Computed values

| crystal | symmetry | theory | principal EFG component V_zz at Sb [10²¹ V/m²] | η_Q(Sb) | ¹²¹Sb NQR frequency ν_2 (±3/2 ↔ ±5/2) [MHz] |
|---|---|---|---|---|---|
| Sb4Sc5Se | Immm, No. 71 | r2SCAN+rVV10 | 0.61 | 0.48 | 2.30 |